{"compound": "Hf2VS3Se3", "space_group": "No. 8", "method": "HSE06+D3(BJ)", "remark": "another spin order may be lower", "magnetic moment per formula unit [μB]": 1.00}
{"compound": "Co3PtN", "space_group": "No. 221", "method": "LDA (VWN)", "total magnetic moment [μB per formula unit]": 4.87}
{"compound": "Mn5O8", "space_group": "No. 12", "method": "r2SCAN+U", "total spin moment [μB/formula unit]": 0.00}
{"compound": "Na2Mg2BiSb", "space_group": "No. 99", "method": "rev-vdW-DF2", "total spin moment [μB per formula unit]": 0.00}
{"compound": "Mn4Co3Ir5Ga4", "space_group": "No. 215", "method": "DFT-r2SCAN", "magnetic moment [μB per formula unit]": 0.00}
{"compound": "ErCo4B4", "space_group": "No. 137", "method": "DFT-r2SCAN", "remark": "4f moments left out; the magnetic order is undecided", "total magnetic moment [μB per formula unit]": 0.00}
{"compound": "Co2AgCu", "space_group": "No. 8", "method": "BLYP", "remark": "another spin order may be lower", "magnetic moment per formula unit [μB]": 3.07}
{"compound": "Co2FePb", "space_group": "No. 225", "method": "DFT-PBEsol", "magnetic moment per formula unit [μB]": 5.64}